formula & symmetry & functional & result \\
\hline
tetragonal Pb2AgLiTe2F2 & #115 & PET-MAD-S 1.6 (machine-learned potential) & unit-cell volume (Z = 1) 179.8 Å³ \\
Hg2MgZnSe4 & Aem2 & DFT (PBEsol) & volume of the conventional unit cell 846.4 Å³; number of formula units Z 4; volume per atom 26.45 Å³ \\
hexagonal MoWZn2N4 & #187 & DFT (PBEsol) & unit cell volume 77.45 Å³; number of atoms in the cell 8 \\
rhombohedral ZnMgO2 & #160 & SevenNet-l3i5 (machine-learned potential) & unit cell volume (hexagonal axes) 148.0 Å³; number of formula units Z 3 \\
Ag2CdSiTe3Se & Cm & r2SCAN+rVV10 & unit cell volume (16 atoms) 471.7 Å³; volume per atom 29.48 Å³ \\
Ta2TiVSi4 & P2/m & DFT (PBE) & unit-cell volume (8 atoms) 129.7 Å³ \\
Ti2Ta4Nb & P-1 & r2SCAN meta-GGA & conventional cell volume 124.5 Å³; number of formula units Z 1; volume per atom 17.79 Å³ \\
cubic GaBi & #225 & rSCAN & unit-cell volume (8 atoms) 210.8 Å³ \\